technetium mononitride (TcN) in Pm-3m, (310) slab; r²SCAN; WF 4.5 eV
potassium fluoroselenite (KSeO2F) in P2_1/m, CB electrons; r2SCAN+SOC; 600 K Seebeck coefficient when doped to 1e+18 carriers per cubic centimeter -740 μV K⁻¹; 600 K Seebeck coefficient when doped to 1e+19 carriers per cubic centimeter -542 μV K⁻¹; 600 K Seebeck coefficient when doped to 1e+20 carriers per cubic centimeter -345 μV K⁻¹; 600 K Seebeck coefficient when doped to 1e+21 carriers per cubic centimeter -158 μV K⁻¹
Ca4Sb2O9 in P-3c1; DD-r2SCANH with spin-orbit coupling; calculated energy gap 6.4 eV
Ru5Rh in Cm; r²SCAN; Im ε_inter at ħω = 3 eV 34; Im ε_inter at ħω = 5 eV 8.0
Mg2VSbO6 in R3; r²SCAN; CBM effective mass 9.40 m0
CaYZn3 in Cmcm; r²SCAN; resistivity × MFP, worst axis 39.9 ×10⁻¹⁶ Ω m²
Mo2Ni3Ir4 in C2/m; r²SCAN; unsigned on-site spin magnetic moment (Ni, w/ SOC) 0.00 Bohr magnetons; total spin magnetic moment with spin-orbit coupling 0.00 μB per formula unit
PtPdTe3Se in P3m1, two-dimensional crystal, 3L; MS-B86bl (remark: doubtful); WF 5.1 eV
ordered Mg0.5Zn0.5Ru in P4mm; r²SCAN; L* 84; CIELAB a* 2; CIELAB b* 2; CIELAB chroma 3
KLuCu2Sb2 in P-3m1; r2SCAN+rVV10; ΔH_f -0.6 eV per atom
Mg3InGaO6 in R3m; r²SCAN; largest linear electro-optic coefficient 1.48 pm/V; maximum electro-optic figure of merit n³r 8.46 pm/V; largest electro-optic n³r normalised to the permittivity along the field 0.91 pm/V
C8H18N10S2 in P-1; r2SCAN+rVV10; CBM effective mass 5.20 m0
Ba5PdAg in P21/m; r²SCAN; V_zz(Pd) -4.26 ×10²¹ V/m²; asymmetry parameter of the electric field gradient at Pd 0.35; magnitude of the Pd quadrupole coupling constant 68.0 MHz; Pd NQR frequency ν_NQR (highest line) 19.9 MHz; V_zz(Ag) -6.95 ×10²¹ V/m²; asymmetry parameter of the electric field gradient at Ag 0.23
AgIn4 in I4/m, (001) slab, t_film = 9.8 Å; r2SCAN+SOC (remark: doubtful: the cells may differ in a second way, such as a distortion that only some of them made, so their differences needn't come from the stated change); γ_surf 0.3 J m-2
Sr3B6O11F2 in P2_1, v_Sr, Wyckoff site 2a, x = 0.44, y = 0.64, z = 0.47; r2SCAN with HSE06 band edges; (−1/−2) CTL above the VBM 2.30 eV; (−1/−2) CTL below the CBM 4.94 eV
LaNbO3(TeO3) in P-1, electrons; r2SCAN+SOC (remark: The electrons are so heavy that they may hop rather than move in bands, which the calculation assumes); 900 K Seebeck coefficient when doped to 1e+18 carriers per cubic centimeter -804 μV K⁻¹; 900 K Seebeck coefficient when doped to 1e+19 carriers per cubic centimeter -605 μV K⁻¹; 900 K Seebeck coefficient when doped to 1e+20 carriers per cubic centimeter -407 μV K⁻¹; 900 K Seebeck coefficient when doped to 1e+21 carriers per cubic centimeter -209 μV K⁻¹